Calculated properties

## Ti$_{2}$CuPd$_{5}$ (space group I4/mmm)
r2SCAN meta-GGA results
spin polarization ratio near the Fermi energy: 83.88 %
largest single-site spin moment (m$_{max}$): 0.554 Bohr magnetons

## Eu$_{3}$MgPt$_{4}$ (space group P4/mmm)
HSE06 hybrid DFT results
spin polarization ratio near the Fermi energy: 41.98 %
largest single-site spin moment (m$_{max}$): 6.944 Bohr magnetons

## EuZn$_{2}$Ga$_{2}$ (space group P4/nmm)
HSE06 hybrid DFT results
spin polarization ratio near the Fermi energy: 6.46 %
largest single-site spin moment (m$_{max}$): 6.932 Bohr magnetons

## SrCuO2 (space group Cmcm), Mo substituting for Cu, 1 in 8
r2SCAN meta-GGA results
remark: doubtful: the run may have ended in a false, metastable or unconverged electronic or spin state
spin polarization ratio near the Fermi energy: -11.20 %
total spin magnetic moment of the cell: 1.499 Bohr magnetons